Computed values

monoclinic SrZrAsPO8 [Cm] / MACE-MPA-0 (machine-learned potential) (remark: doubtful: the cell and its end members may not have kept one structure) / energy of mixing from SrZrP2O8 and SrZrAs2O8 in the C2/m structure: 3.476 meV/atom